Compound, Symmetry, Functional, Result
rhombohedral Cs2ThPu3O12, "R-3, rhombohedral", r²SCAN+U, magnitude of CQ(Th) 181 MHz; highest Th NQR frequency 54.3 MHz
tetragonal VCrGa, "I4mm, tetragonal", r²SCAN, magnitude of CQ(Cr) 14.7 MHz; highest Cr NQR frequency 7.35 MHz; Vzz(Ga) -6.47 ×10²¹ V/m²; electric field gradient asymmetry η at the gallium nucleus 0.00; magnitude of CQ(Ga) 26.8 MHz; highest Ga NQR frequency 13.4 MHz
Sr2Mg2Cu, C2/c, r²SCAN, magnitude of CQ(Mg) 3.04 MHz; highest Mg NQR frequency 0.885 MHz; Vzz(Cu) -1.17 ×10²¹ V/m²; electric field gradient asymmetry η at the copper nucleus 0.17; magnitude of CQ(Cu) 6.24 MHz; highest Cu NQR frequency 3.13 MHz
La2ScAg3, P4/mmm, r²SCAN, magnitude of CQ(Sc) 9.34 MHz; highest Sc NQR frequency 2.00 MHz